DFT results

formula	space group	case	theory	remark	result
Cs2IrI2Cl4	I4/mmm	-	r2SCAN	-	magnon bandwidth 132 meV
tetragonal Ra$_{2}$NiN$_{2}$	I4/mmm	-	HSE06	-	calculated least direct gap 1.91 eV; calculated band gap with spin-orbit coupling 1.91 eV
Ba2Rh4InSb3	P-4m2	-	r2SCAN	-	states at Fermi level with spin-orbit coupling 0.66 per eV per atom
orthorhombic CaAl	Pbcm	-	r2SCAN	-	unscreened plasma energy of free electrons 2.54 eV; least unscreened plasma energy over polarisations 2.02 eV; lowest plasmon 11.78 eV; plasmonic quality −ε1/ε2 at 633 nm 0.34; sunlight absorbed by an opaque piece 40 %; daylight through a 10 nm film 29 %
MgAlSi	Pnma	-	r2SCAN	-	reflectance (450 nm) 66 %; reflectance (550 nm) 55 %; reflectance (633 nm) 55 %; reflectance (650 nm) 56 %
tetragonal Na$_{4}$OI$_{2}$	I4/mmm	(210) slab, top layer Na$_{4}$OI$_{2}$, then Na$_{4}$OI$_{2}$, from the bulk band edges	r2SCAN	-	surface ionization energy 4.35 eV
orthorhombic BaCaTa$_{2}$O$_{7}$	Immm	-	r2SCAN	-	electron Frohlich coupling 2.78; electron polaron binding 198 meV; electron polaron mass 1.5 m_e; hole Frohlich coupling 6.38; mean longitudinal polar phonon 71 meV
monoclinic MgTl$_{2}$Cl$_{4}$	C2/m	O-on-Cl substitution (2-fold site), dopant: O, 5%	HSE06	-	calculated widest gap near the Fermi level 2.336 eV; calculated gap between filled and empty levels 1.523 eV; net spin moment of the cell 1 μB; largest spin moment on one atom 0.346 μB
cubic Ta$_{6}$IrSn	Pm$\bar{3}$	recoil-free γ-ray resonance absorption by iridium-193	r2SCAN	-	isomer shift against Ir metal (Ir) 1.11 mm/s; quadrupole splitting (Ir) 0.00 mm/s
orthorhombic ZrFeSn$_{2}$	Pmmn	-	r2SCAN	-	volume 20.2 Å³ per atom
orthorhombic CaInF$_{5}$	Immm	-	r2SCAN	-	energy above hull 65 meV/atom; cohesive energy 4.63 eV/atom; density 3.55 g/cm³
Y4W2Al3C3	C2/c	-	r2SCAN	-	plasma frequency 2.87 eV; rms Fermi velocity 3.57 ×10⁵ m/s; resistivity times mean free path 22.5 ×10⁻¹⁶ Ω m²; lowest plasma frequency 1.70 eV; highest plasma frequency 3.45 eV; resistivity times mean free path along best axis 16.2 ×10⁻¹⁶ Ω m²
Fe3O2F4	Cmmm	-	r²SCAN+U shifted to the HSE06 gap	-	refractive index at long wavelengths 1.92; electronic permittivity 3.67; refractive index at 589 nm 2.03; birefringence at long wavelengths 0.193; birefringence at 589 nm 0.306; onset of direct absorption at 1 per μm 2.52 eV
orthorhombic BiAsS$_{3}$	Pmn2$_{1}$	-	r²SCAN+D3(BJ)-ATM	doubtful	hole mass (harmonic mean over directions) 0.922 m_e
cubic Cu$_{3}$ZnMn$_{4}$O$_{12}$	Im$\bar{3}$	-	r²SCAN+U	-	magnetisation 0.57 T
monoclinic Bi$_{6}$MgO$_{8}$(SO$_{4}$)$_{2}$	C2	-	r2SCAN	-	mean Bader basin volume (Bi) 19.7 Å³; mean Bader basin volume (Mg) 4.9 Å³; mean Bader basin volume (S) 3.6 Å³; mean Bader basin volume (O) 14.6 Å³
orthorhombic gallium dibromide	Pnna	-	r²SCAN+rVV10	-	formation energy -0.82 eV per atom
triclinic Cs$_{4}$Te$_{2}$Se$_{3}$S	P1	-	r²SCAN+rVV10	-	bulk modulus 16 GPa
Ca4RhAg	C2/c	-	r2SCAN	-	nearest neighbours (Ca–Rh) 2.89 Å; nearest neighbours (Ca–Ag) 3.11 Å
tetragonal BaLaScO$_{4}$	I4mm	-	r2SCAN	-	electrons per atom (filled shells, Ba 5p) 5.9; band centre from the valence band top (filled shells, Ba 5p) -10.46 eV; electrons per atom (filled shells, La 5d) 1.2; band centre from the valence band top (filled shells, La 5d) -1.96 eV; electrons per atom (filled shells, La 4f) 0.2; band centre from the valence band top (filled shells, La 4f) -1.25 eV
monoclinic Li$_{5}$PaO$_{5}$	C2/m	-	r²SCAN shifted to the HSE06 gap	-	refractive index at 589 nm (at 16° from c) 1.79; refractive index at 589 nm (along b) 1.80; refractive index at 589 nm (at 37° from a) 1.83
YI3	R-3c	-	G0W0 with spin-orbit coupling	-	calculated band gap 4.16 eV
tetragonal YPd$_{2}$Sb$_{2}$	P4/nmm	-	r2SCAN	-	resistivity times mean free path along worst axis 27.1 ×10⁻¹⁶ Ω m²
La3Cu2AgIn3	P-62m	-	r2SCAN	-	elastic constant (C11) 91.0 GPa; elastic constant (C12) 30.1 GPa; elastic constant (C13) 63.6 GPa; elastic constant (C33) 97.6 GPa; elastic constant (C44) 38.8 GPa